Calculated properties

With r²SCAN, we obtain for monoclinic YW$_{2}$VO$_{8}$ [P2/c] a net magnetic moment of 4.00 μB/formula unit.